DFT results

SrLaY2Ru (P4/mmm) was studied in r2SCAN, where its average Bader volume per Sr atom equals 27.7 Å3, its average Bader volume per La atom equals 33.8 Å3, its average Bader volume per Y atom equals 32.9 Å3 and its average Bader volume per Ru atom equals 46.0 Å3.

Within r2SCAN+rVV10, NbRhTe4 (Pmn21) is found to have an average Bader volume per Rh atom of 17.1 Å3, an average Bader volume per Nb atom of 14.9 Å3 and an average Bader volume per Te atom of 31.6 Å3.